First-principles data

ZnSnSb2 (space group I-42d), +1.5% biaxial strain in the (110) plane / DFT-PBEsol / energy difference ΔE with respect to the unstrained lattice: 3.907 meV atom⁻¹ / ⟨σ∥⟩ (tension positive): 1.360 GPa
Y4Au3Zn (space group P4/mmm), -3% biaxial strain in the (001) plane, other dimensions held / PET-OMAD-S (machine-learned potential) / energy difference ΔE with respect to the unstrained lattice: 23.92 meV atom⁻¹ / ⟨σ∥⟩ (tension positive): -6.109 GPa
GeSi3 (space group P-4m2), +1.5% shear strain between [100] and [001] / PET-OMat-S (machine-learned potential) / energy difference ΔE with respect to the unstrained lattice: 1.109 meV atom⁻¹ / shear stress component: 1.079 GPa
Ni7Al (space group I4/mmm), -0.75% biaxial strain in the (100) plane / PET-OMat-S (machine-learned potential) / energy difference ΔE with respect to the unstrained lattice: 0.946 meV atom⁻¹ / ⟨σ∥⟩ (tension positive): -1.871 GPa
NaCl-type MgSe, -4.5% uniaxial strain along [111], other dimensions held / DFT-PBEsol / energy difference ΔE with respect to the unstrained lattice: 16.71 meV atom⁻¹ / uniaxial tensile stress (negative in compression): -5.960 GPa
CSi5 (space group R32), -1% biaxial strain in the (0001) plane / SevenNet-0 (machine-learned potential) / energy difference ΔE with respect to the unstrained lattice: 1.802 meV atom⁻¹ / ⟨σ∥⟩ (tension positive): -1.762 GPa
Ag6Ge2O7 (space group P2_1), +1% uniaxial strain along [001] / DFT-PBEsol / energy difference ΔE with respect to the unstrained lattice: 0.091 meV atom⁻¹ / uniaxial tensile stress (negative in compression): 0.181 GPa
TaNi5 (space group Cmmm), -0.75% biaxial strain in the (001) plane / PET-OMat-S (machine-learned potential) / energy difference ΔE with respect to the unstrained lattice: 1.148 meV atom⁻¹ / ⟨σ∥⟩ (tension positive): -2.115 GPa
Sc2FeCo3 (space group R-3m), +1.6% biaxial strain in the (0001) plane / MACE-MPA-0 (machine-learned potential) / energy difference ΔE with respect to the unstrained lattice: 4.331 meV atom⁻¹ / ⟨σ∥⟩ (tension positive): 3.016 GPa
NpSi2 (space group C2/c), +1.5% biaxial strain in the (001) plane / MACE-MPA-0 (machine-learned potential) / energy difference ΔE with respect to the unstrained lattice: 4.187 meV atom⁻¹ / ⟨σ∥⟩ (tension positive): 2.376 GPa
Ca3SnF2 (space group Cmcm), +1.6% biaxial strain in the (001) plane / WC / energy difference ΔE with respect to the unstrained lattice: 2.715 meV atom⁻¹ / ⟨σ∥⟩ (tension positive): 1.183 GPa
TlGaSSe (space group P3m1), +0.75% uniaxial strain along [1-100] / r2SCAN+D3(BJ) / energy difference ΔE with respect to the unstrained lattice: 0.282 meV atom⁻¹ / uniaxial tensile stress (negative in compression): 0.477 GPa
Sc2AlN3 (space group C2/m), +1.5% shear strain between [010] and [100] / PET-MAD-S 1.6 (machine-learned potential) / energy difference ΔE with respect to the unstrained lattice: 1.057 meV atom⁻¹ / shear stress component: 2.188 GPa
VBiO5 (space group C2/c), +0.75% biaxial strain in the (001) plane / DFT (r2SCAN) / energy difference ΔE with respect to the unstrained lattice: 0.459 meV atom⁻¹ / ⟨σ∥⟩ (tension positive): 0.624 GPa
B3N2P (space group Imm2), -1.5% biaxial strain in the (100) plane / DFT (r2SCAN) / energy difference ΔE with respect to the unstrained lattice: 8.765 meV atom⁻¹ / ⟨σ∥⟩ (tension positive): -11.99 GPa
In6PAs5 (space group C222), +2% biaxial strain in the (100) plane / DFT (r2SCAN) / energy difference ΔE with respect to the unstrained lattice: 5.401 meV atom⁻¹ / ⟨σ∥⟩ (tension positive): 1.500 GPa